| formula | space group | method | volume of the unit cell [Å³] | number of formula units Z |
|---|---|---|---|---|
| YGeNO2 | Imma | MACE-MPA-0 (machine-learned potential) | 221.8 | 4 |